[rMS-RPBEl] RuLa5Se4 (I4/m, No. 87) (remark: doubtful: it includes the strain energy of another functional's geometry): heat of formation = -1.6 eV per atom
[r2SCAN] Li2Mg2NiPtIn2 (P-4m2): Bader partial charge averaged over Li sites = 0.84 e, Bader partial charge averaged over Mg sites = 1.53 e, Bader partial charge averaged over Ni sites = -1.46 e, Bader partial charge averaged over Pt sites = -2.38 e, Bader partial charge averaged over In sites = -0.45 e